Computed values

YMg2Zn10 (space group Fmmm)
functional: r2SCAN
plasma energy ħω_p: 5.14 eV
root-mean-square Fermi velocity: 8.70 ×10⁵ m/s
ρ0λ product: 17.4 ×10⁻¹⁶ Ω m²
minimum unscreened plasma frequency: 4.47 eV
plasma frequency along the direction where it is highest: 6.14 eV
product of bulk resistivity and mean free path (ρ0λ) along the optimal axis: 12.8 ×10⁻¹⁶ Ω m²

Ta2RuPt (space group I4/mmm)
functional: r2SCAN
absorptive part of the interband relative permittivity at 0.5 eV: 88
absorptive part of the interband relative permittivity at 0.75 eV: 52
absorptive part of the interband relative permittivity at 1 eV: 27
absorptive part of the interband relative permittivity at 1.25 eV: 15
absorptive part of the interband relative permittivity at 1.5 eV: 14
absorptive part of the interband relative permittivity at 2 eV: 22